cubic InGa<sub>2</sub> (No. 227), substitutional Pb impurity at the In site, substitution level 1/8 | MACE-MPA-0 (machine-learned potential) | substitution energy: 0.1 eV
RuScK2O6 (Fm-3m), Ca at the Sc position (Ca_{Sc}), 1 in 4 | PET-OMAD-S (machine-learned potential) | substitution energy: 3.2 eV